Simulation summary

Ca3Ag7Zn4 (space group C2/m, No. 12) | r2SCAN | mean Bader charge on calcium atoms 1.42 e | mean Bader charge on silver atoms -0.55 e | mean Bader charge on zinc atoms -0.10 e
Hf2RhPt5 (space group Pbam, No. 55) | r2SCAN | mean Bader charge on hafnium atoms 1.97 e | mean Bader charge on rhodium atoms -0.40 e | mean Bader charge on platinum atoms -0.71 e
HfTiCu2Si4 (space group P4mm) | r2SCAN | mean Bader charge on hafnium atoms 1.51 e | mean Bader charge on titanium atoms 1.32 e | mean Bader charge on copper atoms -0.27 e | mean Bader charge on silicon atoms -0.57 e
YbCu2 (space group Imma) | r2SCAN | mean Bader charge on ytterbium atoms 1.34 e | mean Bader charge on copper atoms -0.67 e
Ba4InO (space group Cmcm, No. 63) | r²SCAN+rVV10 | mean Bader charge on barium atoms 0.92 e | mean Bader charge on indium atoms -2.20 e | mean Bader charge on oxygen atoms -1.49 e
SrAu4Ga2Al (space group R-3m) | r2SCAN | mean Bader charge on strontium atoms 1.44 e | mean Bader charge on gold atoms -1.07 e | mean Bader charge on gallium atoms 0.43 e | mean Bader charge on aluminum atoms 1.98 e
Sr2LaAu6 (space group P6/mmm) | r2SCAN | mean Bader charge on strontium atoms 1.46 e | mean Bader charge on lanthanum atoms 1.70 e | mean Bader charge on gold atoms -0.77 e
La2Zr2O5S2 (space group I4/mmm, No. 139) | r2SCAN | mean Bader charge on lanthanum atoms 2.04 e | mean Bader charge on zirconium atoms 2.64 e | mean Bader charge on oxygen atoms -1.35 e | mean Bader charge on sulfur atoms -1.30 e
SrAgPoF (space group P4/nmm, No. 129) | r2SCAN | mean Bader charge on strontium atoms 1.61 e | mean Bader charge on silver atoms 0.11 e | mean Bader charge on polonium atoms -0.83 e | mean Bader charge on fluorine atoms -0.89 e
Li2TlBiCl6 (space group R-3, No. 148) | r²SCAN+rVV10 | mean Bader charge on lithium atoms 0.91 e | mean Bader charge on thallium atoms 0.80 e | mean Bader charge on bismuth atoms 1.75 e | mean Bader charge on chlorine atoms -0.73 e
HgPdTeO6 (space group P-31c, No. 163) | r2SCAN | mean Bader charge on mercury atoms 1.28 e | mean Bader charge on palladium atoms 1.53 e | mean Bader charge on tellurium atoms 3.35 e | mean Bader charge on oxygen atoms -1.03 e
Cs3SrAs2O6 (space group P-3m1) | r2SCAN | mean Bader charge on cesium atoms 0.84 e | mean Bader charge on strontium atoms 1.67 e | mean Bader charge on arsenic atoms 1.77 e | mean Bader charge on oxygen atoms -1.29 e